Measurements on Ni3P (I-4) find a Sommerfeld coefficient of 5.76 mJ/(mol K²) (single crystal) and a density of 7.66 g/cm³ (X-ray). With r2SCAN, we obtain for Ni3P [No. 62] an energy above hull (E_hull) of 20 meV atom⁻¹, an atomisation energy per atom of 4.75 eV atom⁻¹, a N(E_F) of 0.56 per eV per atom, a band-structure Sommerfeld coefficient γ_band of 5.28 mJ/(mol K²) and a crystallographic density D_x of 7.93 g cm⁻³.

With r2SCAN, we obtain for TmCd2 [No. 191] an energy above hull (E_hull) of 0.0 meV atom⁻¹, a N(E_F) of 0.61 per eV per atom, a band-structure Sommerfeld coefficient γ_band of 4.29 mJ/(mol K²) and a crystallographic density D_x of 9.33 g cm⁻³.

Calculations on L12 Mn3Rh with r2SCAN yield an energy above hull (E_hull) of 0.0 meV atom⁻¹, an atomisation energy per atom of 4.11 eV atom⁻¹, a N(E_F) of 0.36 per eV per atom, a band-structure Sommerfeld coefficient γ_band of 3.40 mJ/(mol K²) and a crystallographic density D_x of 7.91 g cm⁻³.

With r2SCAN, we obtain for Ca2IrAg [No. 123] an energy above hull (E_hull) of 97 meV atom⁻¹, an atomisation energy per atom of 3.83 eV atom⁻¹, a N(E_F) of 0.27 per eV per atom, a band-structure Sommerfeld coefficient γ_band of 2.56 mJ/(mol K²), a crystallographic density D_x of 7.17 g cm⁻³ and a ΔE_f with SOC of -0.265 eV atom⁻¹.

With r2SCAN+rVV10, we obtain for ordered K1.5Li0.5USe3 [No. 12] an energy above hull (E_hull) of 2 meV atom⁻¹, an atomisation energy per atom of 4.30 eV atom⁻¹, a N(E_F) of 0.20 per eV per atom, a band-structure Sommerfeld coefficient γ_band of 2.76 mJ/(mol K²), a crystallographic density D_x of 5.19 g cm⁻³ and a ΔE_f with SOC of -1.584 eV atom⁻¹.

With r2SCAN, we obtain for La2RhPt3Si4 [No. 115] an energy above hull (E_hull) of 0.0 meV atom⁻¹, an atomisation energy per atom of 6.09 eV atom⁻¹, a N(E_F) of 0.49 per eV per atom, a band-structure Sommerfeld coefficient γ_band of 11.5 mJ/(mol K²), a crystallographic density D_x of 9.92 g cm⁻³ and a ΔE_f with SOC of -1.180 eV atom⁻¹.

Calculations on HfRu2Zn [P4/mmm] with r2SCAN yield an energy above hull (E_hull) of 88 meV atom⁻¹, an atomisation energy per atom of 5.51 eV atom⁻¹, a N(E_F) of 0.84 per eV per atom, a band-structure Sommerfeld coefficient γ_band of 7.88 mJ/(mol K²), a crystallographic density D_x of 12.24 g cm⁻³ and a ΔE_f with SOC of -0.408 eV atom⁻¹.

Calculations on ordered CdSn0.5Si0.5As2 [No. 121] with r2SCAN+rVV10 yield an energy above hull (E_hull) of 48 meV atom⁻¹, an atomisation energy per atom of 3.03 eV atom⁻¹, a N(E_F) of 0.015 per eV per atom, a band-structure Sommerfeld coefficient γ_band of 0.12 mJ/(mol K²), a crystallographic density D_x of 5.41 g cm⁻³ and a ΔE_f with SOC of -0.136 eV atom⁻¹.

Calculations on Ca2NiPd3Ge4 [No. 115] with r2SCAN yield an energy above hull (E_hull) of 54 meV atom⁻¹, an atomisation energy per atom of 4.30 eV atom⁻¹, a N(E_F) of 0.47 per eV per atom, a band-structure Sommerfeld coefficient γ_band of 11.0 mJ/(mol K²) and a crystallographic density D_x of 6.81 g cm⁻³.

With r2SCAN+rVV10, we obtain for ZrVTe4 [P2/m] an energy above hull (E_hull) of 74 meV atom⁻¹, an atomisation energy per atom of 4.22 eV atom⁻¹, a N(E_F) of 0.36 per eV per atom, a band-structure Sommerfeld coefficient γ_band of 5.04 mJ/(mol K²), a crystallographic density D_x of 6.41 g cm⁻³ and a ΔE_f with SOC of -0.729 eV atom⁻¹.

Calculations on MnCu4Zn7 [No. 2] with r2SCAN yield an energy above hull (E_hull) of 55 meV atom⁻¹, an atomisation energy per atom of 2.49 eV atom⁻¹, a N(E_F) of 0.27 per eV per atom, a band-structure Sommerfeld coefficient γ_band of 7.6 mJ/(mol K²) and a crystallographic density D_x of 8.15 g cm⁻³.

With r2SCAN, we obtain for MnFeB [Pnma] an energy above hull (E_hull) of 43 meV atom⁻¹, an atomisation energy per atom of 4.96 eV atom⁻¹, a N(E_F) of 0.37 per eV per atom, a band-structure Sommerfeld coefficient γ_band of 2.61 mJ/(mol K²) and a crystallographic density D_x of 7.07 g cm⁻³.

With r2SCAN, we obtain for NbAu3 [No. 123] an energy above hull (E_hull) of 3 meV atom⁻¹, an atomisation energy per atom of 4.30 eV atom⁻¹, a N(E_F) of 0.53 per eV per atom, a band-structure Sommerfeld coefficient γ_band of 5.04 mJ/(mol K²), a crystallographic density D_x of 16.23 g cm⁻³ and a ΔE_f with SOC of -0.138 eV atom⁻¹.

With r2SCAN, we obtain for ScZrRhZn [No. 99] an energy above hull (E_hull) of 60 meV atom⁻¹, an atomisation energy per atom of 4.80 eV atom⁻¹, a N(E_F) of 0.64 per eV per atom, a band-structure Sommerfeld coefficient γ_band of 6.00 mJ/(mol K²) and a crystallographic density D_x of 7.12 g cm⁻³.

With r2SCAN+rVV10, we obtain for Ba5P2 [No. 15] an energy above hull (E_hull) of 35 meV atom⁻¹, an atomisation energy per atom of 3.48 eV atom⁻¹, a N(E_F) of 0.52 per eV per atom, a band-structure Sommerfeld coefficient γ_band of 8.61 mJ/(mol K²) and a crystallographic density D_x of 4.45 g cm⁻³.

With r2SCAN, we obtain for Ca2PdCu3Sb4 [P-4m2] an energy above hull (E_hull) of 82 meV atom⁻¹, an atomisation energy per atom of 3.51 eV atom⁻¹, a N(E_F) of 0.35 per eV per atom, a band-structure Sommerfeld coefficient γ_band of 8.1 mJ/(mol K²), a crystallographic density D_x of 6.58 g cm⁻³ and a ΔE_f with SOC of -0.493 eV atom⁻¹.

Calculations on TaMnRu2 [No. 123] with r2SCAN yield an energy above hull (E_hull) of 0.0 meV atom⁻¹, an atomisation energy per atom of 6.34 eV atom⁻¹, a N(E_F) of 0.41 per eV per atom, a band-structure Sommerfeld coefficient γ_band of 3.84 mJ/(mol K²), a crystallographic density D_x of 12.39 g cm⁻³ and a ΔE_f with SOC of -0.398 eV atom⁻¹.

Calculations on Tl3Pu2Br8 [No. 12] with r2SCAN+U yield an energy above hull (E_hull) of 72 meV atom⁻¹, a N(E_F) of 0.41 per eV per atom, a band-structure Sommerfeld coefficient γ_band of 12.5 mJ/(mol K²), a crystallographic density D_x of 5.63 g cm⁻³ and a DOS(E_F) (with SOC) of 0.43 per eV per atom.

Calculations on Rh4IrPd [No. 123] with r2SCAN yield an energy above hull (E_hull) of 46 meV atom⁻¹, an atomisation energy per atom of 5.47 eV atom⁻¹, a N(E_F) of 1.44 per eV per atom, a band-structure Sommerfeld coefficient γ_band of 20.28 mJ/(mol K²), a crystallographic density D_x of 14.05 g cm⁻³ and a ΔE_f with SOC of 0.025 eV atom⁻¹.

Calculations on Co2VSe4 [No. 12] with r2SCAN yield an energy above hull (E_hull) of 40 meV atom⁻¹, an atomisation energy per atom of 4.00 eV atom⁻¹, a N(E_F) of 0.37 per eV per atom, a band-structure Sommerfeld coefficient γ_band of 6.09 mJ/(mol K²) and a crystallographic density D_x of 6.54 g cm⁻³.

Calculations on Fe3Ni [No. 223] with r2SCAN yield an energy above hull (E_hull) of 40 meV atom⁻¹, an atomisation energy per atom of 4.69 eV atom⁻¹, a N(E_F) of 0.71 per eV per atom, a band-structure Sommerfeld coefficient γ_band of 6.68 mJ/(mol K²) and a crystallographic density D_x of 8.04 g cm⁻³.

Calculations on Ba4YCo3O12 [No. 12] with r2SCAN yield an energy above hull (E_hull) of 5 meV atom⁻¹, an atomisation energy per atom of 5.35 eV atom⁻¹, a N(E_F) of 0.29 per eV per atom, a band-structure Sommerfeld coefficient γ_band of 13.4 mJ/(mol K²) and a crystallographic density D_x of 6.21 g cm⁻³.

Calculations on Y2Ni16Ga [No. 160] with r2SCAN yield an energy above hull (E_hull) of 29 meV atom⁻¹, an atomisation energy per atom of 4.72 eV atom⁻¹, a N(E_F) of 1.06 per eV per atom, a band-structure Sommerfeld coefficient γ_band of 47.3 mJ/(mol K²) and a crystallographic density D_x of 8.39 g cm⁻³.

Calculations on Ba2TaSe2S2 [I4/mmm] with r2SCAN+rVV10 yield an energy above hull (E_hull) of 16 meV atom⁻¹, an atomisation energy per atom of 5.37 eV atom⁻¹, a N(E_F) of 0.26 per eV per atom, a band-structure Sommerfeld coefficient γ_band of 4.27 mJ/(mol K²), a crystallographic density D_x of 5.96 g cm⁻³ and a ΔE_f with SOC of -1.895 eV atom⁻¹.

With r2SCAN, we obtain for Nb2CoB2 [No. 65] an energy above hull (E_hull) of 18 meV atom⁻¹, an atomisation energy per atom of 6.66 eV atom⁻¹, a N(E_F) of 0.31 per eV per atom, a band-structure Sommerfeld coefficient γ_band of 3.65 mJ/(mol K²) and a crystallographic density D_x of 7.75 g cm⁻³.

With r2SCAN, we obtain for La2RuAg [No. 123] an energy above hull (E_hull) of 39 meV atom⁻¹, an atomisation energy per atom of 4.51 eV atom⁻¹, a N(E_F) of 0.69 per eV per atom, a band-structure Sommerfeld coefficient γ_band of 6.52 mJ/(mol K²) and a crystallographic density D_x of 8.09 g cm⁻³.

Calculations on La2MgIr4Sb3 [No. 115] with r2SCAN yield an energy above hull (E_hull) of 39 meV atom⁻¹, an atomisation energy per atom of 5.33 eV atom⁻¹, a N(E_F) of 0.41 per eV per atom, a band-structure Sommerfeld coefficient γ_band of 9.6 mJ/(mol K²), a crystallographic density D_x of 11.23 g cm⁻³ and a ΔE_f with SOC of -0.741 eV atom⁻¹.

With r2SCAN, we obtain for Fe6Ni2Pt [C2/m] an energy above hull (E_hull) of 52 meV atom⁻¹, an atomisation energy per atom of 4.87 eV atom⁻¹, a N(E_F) of 0.63 per eV per atom, a band-structure Sommerfeld coefficient γ_band of 13.41 mJ/(mol K²), a crystallographic density D_x of 9.88 g cm⁻³ and a ΔE_f with SOC of -0.094 eV atom⁻¹.

Calculations on Sr2RhAs2 [No. 12] with r2SCAN+rVV10 yield an energy above hull (E_hull) of 106 meV atom⁻¹, an atomisation energy per atom of 4.19 eV atom⁻¹, a N(E_F) of 0.53 per eV per atom, a band-structure Sommerfeld coefficient γ_band of 6.20 mJ/(mol K²) and a crystallographic density D_x of 5.78 g cm⁻³.

With r2SCAN, we obtain for Mg8Cu2Al4Si7 [No. 6] an energy above hull (E_hull) of 135 meV atom⁻¹, an atomisation energy per atom of 3.30 eV atom⁻¹, a N(E_F) of 0.22 per eV per atom, a band-structure Sommerfeld coefficient γ_band of 11.1 mJ/(mol K²) and a crystallographic density D_x of 2.80 g cm⁻³.

Calculations on BiHfSe [C2/m] with r2SCAN+rVV10 yield an energy above hull (E_hull) of 82 meV atom⁻¹, an atomisation energy per atom of 4.81 eV atom⁻¹, a N(E_F) of 0.26 per eV per atom, a band-structure Sommerfeld coefficient γ_band of 1.83 mJ/(mol K²), a crystallographic density D_x of 9.98 g cm⁻³ and a ΔE_f with SOC of -0.826 eV atom⁻¹.

Calculations on Ru2AlSn [Fm-3m] with r2SCAN yield an energy above hull (E_hull) of 4 meV atom⁻¹, an atomisation energy per atom of 5.28 eV atom⁻¹, a N(E_F) of 0.31 per eV per atom, a band-structure Sommerfeld coefficient γ_band of 2.92 mJ/(mol K²), a crystallographic density D_x of 9.76 g cm⁻³ and a ΔE_f with SOC of -0.411 eV atom⁻¹.